Simulation summary

Ba3Rh4Zn4 (I-43m)
functional: r2SCAN meta-GGA
reflectance (450 nm): 54 %
reflectance (550 nm): 54 %
reflectance (633 nm): 55 %
reflectance (650 nm): 57 %

monoclinic Cu3Au4Zn2 (C2/m)
functional: r2SCAN meta-GGA
reflectance (450 nm): 49 %
reflectance (550 nm): 70 %
reflectance (633 nm): 88 %
reflectance (650 nm): 89 %

Mg2TiFeRh4 (P4/mmm)
functional: r2SCAN meta-GGA
reflectance (450 nm): 57 %
reflectance (550 nm): 56 %
reflectance (633 nm): 55 %
reflectance (650 nm): 55 %

perovskite LiNiH3
functional: r2SCAN meta-GGA
reflectance (450 nm): 76 %
reflectance (550 nm): 77 %
reflectance (633 nm): 71 %
reflectance (650 nm): 67 %

orthorhombic YInSi (Cmcm)
functional: r2SCAN meta-GGA
reflectance (450 nm): 51 %
reflectance (550 nm): 56 %
reflectance (633 nm): 58 %
reflectance (650 nm): 58 %

tetragonal SrYZn2 (P4/mmm)
functional: r2SCAN meta-GGA
reflectance (450 nm): 54 %
reflectance (550 nm): 54 %
reflectance (633 nm): 52 %
reflectance (650 nm): 53 %

tetragonal MgGa6Al (P4/mmm)
functional: r2SCAN meta-GGA
reflectance (450 nm): 77 %
reflectance (550 nm): 76 %
reflectance (633 nm): 75 %
reflectance (650 nm): 73 %

tetragonal Pd3Bi (I4/mmm)
functional: r2SCAN meta-GGA
reflectance (450 nm): 57 %
reflectance (550 nm): 60 %
reflectance (633 nm): 59 %
reflectance (650 nm): 59 %